{"compound": "PdCuAs", "space_group": "I4mm, #107", "method": "r2SCAN meta-GGA", "magnitude of e²qQ/h at the As site [MHz]": 46.4, "highest As NQR frequency [MHz]": 23.2}
{"compound": "SnSiO4", "space_group": "I-4", "system": "at 2.5 GPa", "method": "GGA-PBEsol", "theoretical smallest valence-to-conduction band gap at the same k-point [eV]": 3.645}